Calculated properties

| Compound | Space group | Functional | Remark | Result |
|---|---|---|---|---|
| VWOs | Pnma, No. 62 | r2SCAN meta-GGA | - | net moment per formula unit 0.00 μB |
| Ga23ReB8N32 | P1, No. 1 | HSE06 hybrid DFT | the magnetic order is undecided | magnetic moment per formula unit 2.00 μB |